First-principles data

When the (100) surface of Hg2Zn3S4Se (I-4m2) (5.9 Å film) is calculated with LDA, the surface electron affinity χ is 4.3 eV. When Y5Pd4Si6 (yttrium palladium silicide) (Immm, #71) is calculated with r²SCAN, the V/N is 19 Å³/atom. When Zr on Dy's site in NaDySe2 (R-3m) (in the growth that favours it most) is calculated with r²SCAN+rVV10 with HSE06 band edges (remark: further charges may be stable), the E_f(q = +1, EF = E_VBM) is -1.62 eV, the E_f(q = 0, EF = E_VBM) is 0.30 eV and the E_f(q = -1, EF = E_VBM) is 2.97 eV. When Ca3LiSi2N5 (C2/c, #15) is calculated with r²SCAN, the elastic stiffness constant C46 is 6.8 GPa. When Sr2Pd3Ge2 (C2/m) is calculated with r²SCAN, the elastic stiffness constant C11 is 107 GPa, the elastic stiffness constant C12 is 42.3 GPa, the elastic stiffness constant C13 is 32.0 GPa, the elastic stiffness constant C22 is 115 GPa, the elastic stiffness constant C23 is 42.0 GPa and the elastic stiffness constant C33 is 131 GPa. When MgCdHg2Se4 (magnesium cadmium mercury selenide) (Pm, #6) is calculated with PET-MAD-S 1.6 (machine-learned potential), the lowest Γ-point phonon frequency excluding acoustic modes (imaginary reported as negative) is 20.69 cm-1. When KV3O7 (potassium vanadium oxide) (C2/m, #12) is calculated with HSE06, the largest absolute integrated magnetization in any V atomic sphere is 0.72 μB. When Hg2Cd2SeTe3 (R3m, #160) is calculated with Stillinger-Weber (force field), the Hill shear modulus is 18.69 GPa, the Young's modulus (Voigt–Reuss–Hill average) is 49.26 GPa, the elastic stiffness coefficient c11 is 72.13 GPa, the elastic stiffness coefficient c12 is 32.38 GPa, the elastic stiffness coefficient c13 is 30.12 GPa and the elastic stiffness coefficient c33 is 75.52 GPa. When InGaAlAs3 (indium gallium aluminum arsenide) (P3m1, #156) is calculated with LDA (remark: doubtful: it includes the strain energy of another functional's geometry), the formation energy from the elements is -0.3 eV atom⁻¹. We ran r²SCAN+rVV10 on C15H12N2O4S (P-1) and found that its energy above the hull (EAH) is 336 meV/atom, its E_coh is 5.05 eV atom⁻¹ and its crystallographic density Dx is 1.63 g/cm^3. We ran a dielectric-dependent hybrid + spin-orbit coupling on BaTiO3/SrHfO3 on LaScO3(001) (remark: this method failed a lab check: barrier for electrons) and found that its band offset CBM(SrHfO3) − CBM(BaTiO3) is 2.42 eV. We ran r²SCAN+U on NbVF6 (Fm-3m) and found that its calculated electronic band gap is 0.6 eV.